Within DFT-r2SCAN, Au₃GaLa₂Zn₄ (P4̄m2) is found to have a reflectivity (450 nm) of 48 %, a reflectivity (550 nm) of 59 %, a reflectivity (633 nm) of 63 % and a reflectivity (650 nm) of 63 %. Within DFT-r2SCAN, Au₂Mg₃Zn₂ (Cmmm) is found to have a reflectivity (450 nm) of 74 %, a reflectivity (550 nm) of 80 %, a reflectivity (633 nm) of 82 % and a reflectivity (650 nm) of 82 %.